Simulation summary

crystal & space group & functional & result \\
\hline
C2GeNTa4 & P-6m2, No. 187 & r2SCAN & principal EFG component Vzz at the Ge site -12.4 ×10²¹ V/m²; electric field gradient asymmetry η at the germanium nucleus 0.00; Ge NQCC (absolute value) 58.6 MHz; highest Ge NQR frequency 9.77 MHz; principal EFG component Vzz at the C site 0.30 ×10²¹ V/m²; electric field gradient asymmetry η at the carbon nucleus 0.00 \\
Ag2Au6Zn & P4_2/mnm, No. 136 & r2SCAN & principal EFG component Vzz at the Ag site -2.62 ×10²¹ V/m²; electric field gradient asymmetry η at the silver nucleus 0.45; principal EFG component Vzz at the Zn site 1.61 ×10²¹ V/m²; electric field gradient asymmetry η at the zinc nucleus 0.88; Zn NQCC (absolute value) 4.74 MHz; highest Zn NQR frequency 1.28 MHz \\
K3Te8Y3Zr & R-3m, No. 166 & r²SCAN+rVV10 & principal EFG component Vzz at the K site -1.01 ×10²¹ V/m²; electric field gradient asymmetry η at the potassium nucleus 0.20; K NQCC (absolute value) 1.47 MHz; highest K NQR frequency 0.740 MHz; principal EFG component Vzz at the Y site -0.79 ×10²¹ V/m²; electric field gradient asymmetry η at the yttrium nucleus 0.11 \\
Co2GaTi2 & Immm, No. 71 & r2SCAN & principal EFG component Vzz at the Ti site 0.85 ×10²¹ V/m²; electric field gradient asymmetry η at the titanium nucleus 0.88; Ti NQCC (absolute value) 5.06 MHz; highest Ti NQR frequency 0.994 MHz; principal EFG component Vzz at the Co site 5.88 ×10²¹ V/m²; electric field gradient asymmetry η at the cobalt nucleus 0.02 \\
FeNiO12Ta4 & Cmmm, No. 65 & r²SCAN+U & principal EFG component Vzz at the Ni site 0.90 ×10²¹ V/m²; electric field gradient asymmetry η at the nickel nucleus 0.05; Ni NQCC (absolute value) 3.52 MHz; highest Ni NQR frequency 1.76 MHz; principal EFG component Vzz at the Fe site 17.2 ×10²¹ V/m²; electric field gradient asymmetry η at the iron nucleus 0.28 \\
C15H6F3NO6S & P-1 & r²SCAN+rVV10 & principal EFG component Vzz at the N site -7.73 ×10²¹ V/m²; electric field gradient asymmetry η at the nitrogen nucleus 0.20; N NQCC (absolute value) 3.82 MHz; highest N NQR frequency 3.06 MHz; principal EFG component Vzz at the S site 7.33 ×10²¹ V/m²; electric field gradient asymmetry η at the sulfur nucleus 0.50 \\
Au2Cu5Si & I4/mmm, No. 139 & r2SCAN & principal EFG component Vzz at the Si site 0.98 ×10²¹ V/m²; electric field gradient asymmetry η at the silicon nucleus 0.00 \\
B4FeNb5Ru10 & P4/m, No. 83 & r2SCAN & principal EFG component Vzz at the Fe site -1.32 ×10²¹ V/m²; electric field gradient asymmetry η at the iron nucleus 0.00; principal EFG component Vzz at the B site 0.17 ×10²¹ V/m²; electric field gradient asymmetry η at the boron nucleus 0.80; B NQCC (absolute value) 0.166 MHz; highest B NQR frequency 0.091 MHz \\
Rb2LiAlBi2 & Ibam & r²SCAN+rVV10 & principal EFG component Vzz at the Rb site -1.43 ×10²¹ V/m²; electric field gradient asymmetry η at the rubidium nucleus 0.07; Rb NQCC (absolute value) 4.62 MHz; highest Rb NQR frequency 2.31 MHz; principal EFG component Vzz at the Li site 0.07 ×10²¹ V/m²; electric field gradient asymmetry η at the lithium nucleus 0.56 \\
BaF25Np6 & R-3m, No. 166 & r²SCAN+U & principal EFG component Vzz at the Ba site 4.54 ×10²¹ V/m²; electric field gradient asymmetry η at the barium nucleus 0.00; Ba NQCC (absolute value) 25.9 MHz; highest Ba NQR frequency 13.0 MHz \\
Co12CrV3 & P4/mmm, No. 123 & r2SCAN & principal EFG component Vzz at the Cr site -0.01 ×10²¹ V/m² \\
Br6PbTlU & P-31c, No. 163 & r²SCAN+U & principal EFG component Vzz at the Tl site 0.94 ×10²¹ V/m²; electric field gradient asymmetry η at the thallium nucleus 0.00; principal EFG component Vzz at the Pb site 2.02 ×10²¹ V/m²; electric field gradient asymmetry η at the lead nucleus 0.00; principal EFG component Vzz at the Br site -11.4 ×10²¹ V/m²; electric field gradient asymmetry η at the bromine nucleus 0.48 \\
Mn3SiW2 & R-3m, No. 166 & r2SCAN & principal EFG component Vzz at the Si site -4.35 ×10²¹ V/m²; electric field gradient asymmetry η at the silicon nucleus 0.00 \\
MnW3 & Pm-3n, No. 223 & r2SCAN & principal EFG component Vzz at the W site 11.1 ×10²¹ V/m²; electric field gradient asymmetry η at the tungsten nucleus 0.01; principal EFG component Vzz at the Mn site 0.00 ×10²¹ V/m² \\
NbNi6In & P4/mmm & r2SCAN & principal EFG component Vzz at the Nb site 1.91 ×10²¹ V/m²; electric field gradient asymmetry η at the niobium nucleus 0.00; Nb NQCC (absolute value) 14.8 MHz; highest Nb NQR frequency 2.47 MHz; principal EFG component Vzz at the In site 1.03 ×10²¹ V/m²; electric field gradient asymmetry η at the indium nucleus 0.00 \\
TlNpSbO6 & Imma & r²SCAN+U & principal EFG component Vzz at the Tl site -14.3 ×10²¹ V/m²; electric field gradient asymmetry η at the thallium nucleus 0.17; principal EFG component Vzz at the Sb site -2.87 ×10²¹ V/m²; electric field gradient asymmetry η at the antimony nucleus 0.49; Sb NQCC (absolute value) 37.7 MHz; highest Sb NQR frequency 10.8 MHz \\
BaRh2Sn2 & I4/mmm & r2SCAN & principal EFG component Vzz at the Ba site -10.5 ×10²¹ V/m²; electric field gradient asymmetry η at the barium nucleus 0.00; Ba NQCC (absolute value) 60.1 MHz; highest Ba NQR frequency 30.0 MHz; principal EFG component Vzz at the Rh site -2.09 ×10²¹ V/m²; electric field gradient asymmetry η at the rhodium nucleus 0.00 \\
P2TeY4 & R-3m, No. 166 & r²SCAN+rVV10 & principal EFG component Vzz at the P site 0.58 ×10²¹ V/m²; electric field gradient asymmetry η at the phosphorus nucleus 0.00; principal EFG component Vzz at the Te site 6.64 ×10²¹ V/m²; electric field gradient asymmetry η at the tellurium nucleus 0.00 \\
Mg2Pd3Y2 & C2/m, No. 12 & r2SCAN & principal EFG component Vzz at the Y site 4.70 ×10²¹ V/m²; electric field gradient asymmetry η at the yttrium nucleus 0.82; principal EFG component Vzz at the Mg site -1.35 ×10²¹ V/m²; electric field gradient asymmetry η at the magnesium nucleus 0.77; Mg NQCC (absolute value) 6.50 MHz; highest Mg NQR frequency 1.79 MHz \\
Sc3RhCu & Cmcm & r2SCAN & principal EFG component Vzz at the Rh site 1.19 ×10²¹ V/m²; electric field gradient asymmetry η at the rhodium nucleus 0.11; principal EFG component Vzz at the Cu site 0.19 ×10²¹ V/m²; electric field gradient asymmetry η at the copper nucleus 0.36; Cu NQCC (absolute value) 0.988 MHz; highest Cu NQR frequency 0.505 MHz \\
FrGaS2 & C2/c, No. 15 & r²SCAN+rVV10 & principal EFG component Vzz at the S site -9.74 ×10²¹ V/m²; electric field gradient asymmetry η at the sulfur nucleus 0.41; S NQCC (absolute value) 16.3 MHz; highest S NQR frequency 8.40 MHz \\
BaBi12Rh4 & Im-3, No. 204 & r²SCAN+rVV10 & principal EFG component Vzz at the Ba site 0.00 ×10²¹ V/m²; principal EFG component Vzz at the Bi site -29.2 ×10²¹ V/m²; electric field gradient asymmetry η at the bismuth nucleus 0.24; Bi NQCC (absolute value) 298 MHz; highest Bi NQR frequency 49.4 MHz \\
B6Ti4V & Cmmm, No. 65 & r2SCAN & principal EFG component Vzz at the V site -3.55 ×10²¹ V/m²; electric field gradient asymmetry η at the vanadium nucleus 0.80; V NQCC (absolute value) 4.46 MHz; highest V NQR frequency 0.890 MHz \\
K3O6OsSr2 & C2/m, No. 12 & r2SCAN & principal EFG component Vzz at the Sr site 10.0 ×10²¹ V/m²; electric field gradient asymmetry η at the strontium nucleus 0.04; Sr NQCC (absolute value) 73.9 MHz; highest Sr NQR frequency 12.3 MHz \\
LaPd2Sb2Zr & P-3m1, No. 164 & r2SCAN & principal EFG component Vzz at the La site -4.83 ×10²¹ V/m²; electric field gradient asymmetry η at the lanthanum nucleus 0.02; La NQCC (absolute value) 24.0 MHz; highest La NQR frequency 5.15 MHz; principal EFG component Vzz at the Zr site -0.49 ×10²¹ V/m²; electric field gradient asymmetry η at the zirconium nucleus 0.03 \\
Ga3SiSr3 & C2/m, No. 12 & r2SCAN & principal EFG component Vzz at the Si site 1.34 ×10²¹ V/m²; electric field gradient asymmetry η at the silicon nucleus 0.48 \\
Bi2Pd9Te & P4/mmm, No. 123 & r2SCAN & principal EFG component Vzz at the Bi site -4.24 ×10²¹ V/m²; electric field gradient asymmetry η at the bismuth nucleus 0.00; Bi NQCC (absolute value) 43.3 MHz; highest Bi NQR frequency 7.21 MHz \\
C10H8Au2Br6N2 & C2/c, No. 15 & r²SCAN+rVV10 & principal EFG component Vzz at the N site -1.80 ×10²¹ V/m²; N NQCC (absolute value) 0.888 MHz; highest N NQR frequency 0.887 MHz \\
Mg2RuZn6 & C2/m, No. 12 & r2SCAN & principal EFG component Vzz at the Mg site 1.73 ×10²¹ V/m²; electric field gradient asymmetry η at the magnesium nucleus 0.12; Mg NQCC (absolute value) 8.31 MHz; highest Mg NQR frequency 2.48 MHz; principal EFG component Vzz at the Ru site -3.04 ×10²¹ V/m²; electric field gradient asymmetry η at the ruthenium nucleus 0.32 \\
CsF6Se & R-3m, No. 166 & r2SCAN & principal EFG component Vzz at the F site 20.5 ×10²¹ V/m²; electric field gradient asymmetry η at the fluorine nucleus 0.05 \\
N5Sc4Zr & Immm, No. 71 & r2SCAN & principal EFG component Vzz at the Zr site -0.57 ×10²¹ V/m²; electric field gradient asymmetry η at the zirconium nucleus 0.20; Zr NQCC (absolute value) 2.42 MHz; highest Zr NQR frequency 0.720 MHz \\
BPd4Sr & Pnma, No. 62 & r2SCAN & principal EFG component Vzz at the Sr site -4.62 ×10²¹ V/m²; electric field gradient asymmetry η at the strontium nucleus 0.83; Sr NQCC (absolute value) 34.1 MHz; highest Sr NQR frequency 5.36 MHz; principal EFG component Vzz at the B site -0.65 ×10²¹ V/m²; electric field gradient asymmetry η at the boron nucleus 0.59 \\